Compound	Space group	Method	Result
Zr2CN	C2/m, #12	r2SCAN	ratio of the second-greatest to the greatest of the three principal plasma energies 0.98; share of sunlight that a flat surface absorbs 42 %; transmittance of daylight through a film 10 nm thick 69 %; plasmonic quality −ε1/ε2 at 633 nm 0.32; reflectance at 633 nm 35 %; contrast of the reflectance between polarisations at 633 nm 7 points
ScTiCuAl4Si	Pmm2, #25	r2SCAN	net magnetic moment 0.00 μB per atom
Sr3LaWN5	P21/m	r2SCAN	density 5.70 g/cm³; energy above competing phases 244 meV/atom; cohesive energy 5.13 eV/atom
Tl4GeCl6	Cc, #9	r2SCAN+rVV10	energy above hull 55 meV/atom; cohesive energy 3.05 eV/atom; density 5.60 g/cm³; formation energy with spin-orbit coupling -1.043 eV/atom
ScHfTe4	P2/m, #10	r2SCAN+rVV10	mean Bader charge (Sc) 1.63 e; mean Bader charge (Hf) 1.79 e; mean Bader charge (Te) -0.86 e
Mg16TiAl12	I-43m, #217	r2SCAN	theoretical band gap 0.00 eV
Mg2PdO4	Imma, #74	r2SCAN	mean electron effective mass 0.86 electron masses
orthorhombic SrRuO3	-	r2SCAN	mean linear thermal expansion (1000 K) 10.4 ppm/K; mean linear thermal expansion (1300 K) 10.6 ppm/K